{"formula": "GdSi2", "sg": "I41/amd", "xc": "DFT (r2SCAN)", "450 nm reflectance [%]": 53, "550 nm reflectance [%]": 57, "633 nm reflectance [%]": 64, "650 nm reflectance [%]": 65}
{"formula": "Zn8Ca3Sr", "sg": "R3m, rhombohedral", "xc": "DFT (r2SCAN)", "450 nm reflectance [%]": 73, "550 nm reflectance [%]": 69, "633 nm reflectance [%]": 82, "650 nm reflectance [%]": 83}
{"formula": "Zr6OS", "sg": "R-3, rhombohedral", "xc": "DFT (r2SCAN)", "450 nm reflectance [%]": 54, "550 nm reflectance [%]": 53, "633 nm reflectance [%]": 53, "650 nm reflectance [%]": 53}
{"formula": "SrCu2Ge", "sg": "P63/mmc", "xc": "DFT (r2SCAN)", "450 nm reflectance [%]": 44, "550 nm reflectance [%]": 48, "633 nm reflectance [%]": 58, "650 nm reflectance [%]": 59}
{"formula": "ZnIrW", "sg": "P4/nmm, tetragonal", "xc": "DFT (r2SCAN)", "450 nm reflectance [%]": 56, "550 nm reflectance [%]": 58, "633 nm reflectance [%]": 55, "650 nm reflectance [%]": 55}
{"formula": "Ta2V3Pt", "sg": "P63/mmc", "xc": "DFT (r2SCAN)", "450 nm reflectance [%]": 59, "550 nm reflectance [%]": 60, "633 nm reflectance [%]": 59, "650 nm reflectance [%]": 59}
{"formula": "Pd2LaSr", "sg": "P2_1/m, monoclinic", "xc": "DFT (r2SCAN)", "450 nm reflectance [%]": 42, "550 nm reflectance [%]": 46, "633 nm reflectance [%]": 48, "650 nm reflectance [%]": 48}
{"formula": "Sr2Pt4InBi3", "sg": "P-4m2", "xc": "r2SCAN+rVV10", "450 nm reflectance [%]": 40, "550 nm reflectance [%]": 51, "633 nm reflectance [%]": 57, "650 nm reflectance [%]": 57}
{"formula": "GaIr2YB", "sg": "Cmcm, orthorhombic", "xc": "DFT (r2SCAN)", "450 nm reflectance [%]": 43, "550 nm reflectance [%]": 47, "633 nm reflectance [%]": 49, "650 nm reflectance [%]": 49}
{"formula": "Fe3Mo", "sg": "P4/mmm, tetragonal", "xc": "DFT (r2SCAN)", "450 nm reflectance [%]": 54, "550 nm reflectance [%]": 57, "633 nm reflectance [%]": 59, "650 nm reflectance [%]": 59}
{"formula": "NiNbTa", "sg": "Ima2, orthorhombic", "xc": "DFT (r2SCAN)", "450 nm reflectance [%]": 53, "550 nm reflectance [%]": 60, "633 nm reflectance [%]": 61, "650 nm reflectance [%]": 62}
{"formula": "Y6NSe3S2", "sg": "C2/m, monoclinic", "xc": "DFT (r2SCAN)", "450 nm reflectance [%]": 19, "550 nm reflectance [%]": 45, "633 nm reflectance [%]": 60, "650 nm reflectance [%]": 62}
{"formula": "Sn2Ga2Sc5", "sg": "Cmce, orthorhombic", "xc": "DFT (r2SCAN)", "450 nm reflectance [%]": 43, "550 nm reflectance [%]": 42, "633 nm reflectance [%]": 49, "650 nm reflectance [%]": 51}
{"formula": "Zn6Ag6Y", "sg": "Immm, orthorhombic", "xc": "DFT (r2SCAN)", "450 nm reflectance [%]": 60, "550 nm reflectance [%]": 74, "633 nm reflectance [%]": 76, "650 nm reflectance [%]": 76}
{"formula": "Au3Hf", "sg": "I4/mmm, tetragonal", "xc": "DFT (r2SCAN)", "450 nm reflectance [%]": 39, "550 nm reflectance [%]": 48, "633 nm reflectance [%]": 56, "650 nm reflectance [%]": 56}
{"formula": "V5P3", "sg": "P6_3/mcm, hexagonal", "xc": "DFT (r2SCAN)", "450 nm reflectance [%]": 58, "550 nm reflectance [%]": 58, "633 nm reflectance [%]": 57, "650 nm reflectance [%]": 57}
{"formula": "LaPtAuSn2", "sg": "P4/nmm", "xc": "DFT (r2SCAN)", "450 nm reflectance [%]": 46, "550 nm reflectance [%]": 50, "633 nm reflectance [%]": 49, "650 nm reflectance [%]": 49}
{"formula": "SnMn3N antiperovskite", "xc": "DFT (r2SCAN)", "450 nm reflectance [%]": 41, "550 nm reflectance [%]": 50, "633 nm reflectance [%]": 55, "650 nm reflectance [%]": 55}
{"formula": "Y2Pt2Si", "sg": "C2/c", "xc": "DFT (r2SCAN)", "450 nm reflectance [%]": 41, "550 nm reflectance [%]": 49, "633 nm reflectance [%]": 52, "650 nm reflectance [%]": 53}
{"formula": "InPd5", "sg": "C2/m, monoclinic", "xc": "DFT (r2SCAN)", "450 nm reflectance [%]": 56, "550 nm reflectance [%]": 61, "633 nm reflectance [%]": 63, "650 nm reflectance [%]": 64}
{"formula": "Y6Ru2Ga", "sg": "Immm", "xc": "DFT (r2SCAN)", "450 nm reflectance [%]": 57, "550 nm reflectance [%]": 55, "633 nm reflectance [%]": 56, "650 nm reflectance [%]": 57}
{"formula": "InCu3La2Ge4", "sg": "P-4m2, tetragonal", "xc": "DFT (r2SCAN)", "450 nm reflectance [%]": 54, "550 nm reflectance [%]": 54, "633 nm reflectance [%]": 54, "650 nm reflectance [%]": 54}
{"formula": "SmAgAs2", "sg": "P4/nmm", "xc": "DFT (r2SCAN)", "450 nm reflectance [%]": 40, "550 nm reflectance [%]": 45, "633 nm reflectance [%]": 46, "650 nm reflectance [%]": 47}
{"formula": "Ga5Zn2Ti5", "sg": "C2/m, monoclinic", "xc": "DFT (r2SCAN)", "450 nm reflectance [%]": 45, "550 nm reflectance [%]": 50, "633 nm reflectance [%]": 52, "650 nm reflectance [%]": 52}